DFT results

- Rh$_{5}$Fe$_{2}$Mo (I4/mmm, no. 139): r2SCAN maximum sphere-projected spin moment 3.26 μB
- ZrV$_{0.5}$Mn$_{0.5}$P (Pnma, no. 62), random-alloy phase: r2SCAN site-averaged size of the atomic-sphere spin moment on zirconium 0.07 μB, site-averaged size of the atomic-sphere spin moment on manganese 2.85 μB, site-averaged size of the atomic-sphere spin moment on vanadium 0.32 μB
- CaTiN2 (Pmmn): r2SCAN + spin-orbit coupling valence-band spin splitting Δ$_{v}$ 0.00 meV, valence-band spin-splitting strength α$_{v}$ 0.00 eV Å, spin splitting of the conduction band 0.00 meV, coefficient α of the linear-in-k spin splitting in the conduction band 0.00 eV Å
- ReBa$_{2}$NaN$_{4}$ (P2$_{1}$/m, no. 11): r2SCAN shifted to the HSE06 gap lowest photon energy with direct absorption coefficient α$_{dir}$ ≥ 1 μm⁻¹ 3.31 eV, theoretical onset–gap separation (E$_{onset}$ − E$_{gap}$) 0.12 eV, lowest photon energy with direct absorption coefficient α$_{dir}$ ≥ 10 μm⁻¹ 3.93 eV, optical absorption coefficient for vertical transitions at a wavelength of 589 nm 0.00 per μm, ideal solar conversion efficiency of a 0.5 micron thick PV cell without phonon-assisted absorption 2.1 %